Calculated properties

AgCu2TaSe4(001) surface (P-42m) by r2SCAN meta-GGA (remark: may be polar) => surface energy γ 0.55 J m⁻²